Calculated properties

formula	symmetry	case	method	remark	result
SrAg6P2	No. 123	-	r2SCAN	-	plasma frequency 4.16 eV; rms Fermi velocity 6.22 ×10⁵ m/s; resistivity times mean free path 18.7 ×10⁻¹⁶ Ω m²; lowest plasma frequency 3.68 eV; highest plasma frequency 4.98 eV; resistivity times mean free path along best axis 13.5 ×10⁻¹⁶ Ω m²
YPt2Al9	No. 141	-	r2SCAN	-	electrons per atom (filled shells, Y 4d) 2.1; band centre from the Fermi level (filled shells, Y 4d) -2.58 eV; electrons per atom (filled shells, Pt 5d) 9.0; band centre from the Fermi level (filled shells, Pt 5d) -5.08 eV; electrons per atom (filled shells, Al 3p) 2.2; band centre from the Fermi level (filled shells, Al 3p) -4.61 eV
Zr6AuIn	No. 123	-	r2SCAN	-	absorption of a small sphere in water (400 to 700 nm) 18 μm²/μm³; absorption of a small sphere in water (700 to 1350 nm) 3.9 μm²/μm³
Cu4Ge2TeSSe4	No. 8	(1+1) SL	N12	-	volume 22 Å³ per atom
Ga2BN2P	No. 44	(100) facet, 4.8 Å thick	HISS	-	surface ionization energy 6.1 eV
GaP0.933N0.067	P63mc	random alloy	r2SCAN	-	volume 20 Å³ per atom
MgCrAs	No. 38	-	r2SCAN	-	volume 17 Å³ per atom
W3Co/a-HfSiO4 interface	-	-	r2SCAN	a learned potential made the glass	work function of the parted electrode 4.244 eV; unrelaxed work of separation 1.748 J/m²